Calculated properties

formula & symmetry & theory & result \\
\hline
GdOBr & R-3m & r²SCAN+rVV10 & unit cell volume (hexagonal axes) 386.1 Å³; number of formula units Z 6 \\
ZrHfN2O & I4mm & MS0 & unit cell volume (Z = 2) 173.7 Å³ \\
WP4 & C2/m & LDA & unit cell volume 159.8 Å³; number of formula units Z 2; volume per atom 15.98 Å³ \\
NiCo2Ta2Si & C2/m & r²SCAN & unit cell volume 151.2 Å³; number of formula units Z 2 \\